Calculated properties

At the PBEsol+DMFT level, Mo4CuGa (I422) (in the unit cell of Ta4CuGa) shows a largest lasting magnetic moment of any d shell in the paramagnetic regime of 0.109 Bohr magnetons, a max. d-shell μ_inst of 1.806 Bohr magnetons and a quasiparticle mass enhancement 1/Z of 1.149.

At the PET-OMAD-S (machine-learned potential) level, BaPbTi2O6 (Amm2) (+2.4% axial strain in the [010] direction) shows a strain energy per atom of 4.202 meV per atom and a stress along the uniaxial loading direction (positive for tension) of 4.271 GPa.

At the PBEsol level, a neutral vacant Si site (Va_Si) in Nb10Si6C (P-31m) (calculated in a cell of 34 atoms) shows a density of states N(E) averaged over approximately EF ± 0.4 eV of 0.500 states/eV per atom.

At the r²SCAN+rVV10 level, KOs2O8 (P-1) shows a local magnetic moment on Os of 0.16 Bohr magnetons.

At the r2SCAN level, SrPdSn4 (Cmcm) shows a hyperbolic bandwidth of 0.00 eV and an average interband ε₂ between 800 and 2500 nm of 52.

According to r2SCAN, BaMgPt2Ga2 (P-3m1) has an occupation n_4p per Ga atom of 2.5 and a DOS-weighted average of E − EF over occupied Ga 4p states of -3.11 eV.

At the HSE06 level, C-site Si (Si_C) in TiNb3CN3 (Pm-3m) (sublattice concentration 1/4) (remark: doubtful: it includes the strain energy of another functional's geometry) shows a substitution energy of 4.38 eV.

According to r2SCAN, Pd3PtAg4 (Immm) has a spectral reflectance R(λ) at 450 nm of 54 %, a spectral reflectance R(λ) at 550 nm of 59 %, a spectral reflectance R(λ) at 633 nm of 63 % and a spectral reflectance R(λ) at 650 nm of 64 %.

According to r2SCAN, Ca3Pd4Sb4 (Immm) has an incompressibility of 84 GPa.

At the r²SCAN+rVV10 level, TlMgIn2Br5 (Cmc21) shows an energy above the convex hull of 82 meV per atom, a cohesive energy per atom of 2.91 eV atom⁻¹, a mass per unit volume of 4.77 g cm⁻³ and a heat of formation with spin-orbit effects included of -1.015 eV atom⁻¹.

According to r²SCAN+rVV10, KNaPb2Cl6 (R3) has an occupation n_3p per K atom of 6.0, a DOS-weighted average of E − E_VBM over occupied K 3p states of -12.02 eV, an occupation n_6s per Pb atom of 2.0, a DOS-weighted average of E − E_VBM over occupied Pb 6s states of -6.18 eV, an occupation n_6p per Pb atom of 1.2 and an occupation n_3p per Cl atom of 5.6.

At the r2SCAN level, Ag2O3 (Fdd2) (-2% biaxial strain in the (100) plane) shows a strain energy per atom of 5.628 meV per atom and a mean in-plane stress σ∥ (positive = tensile) of -3.684 GPa.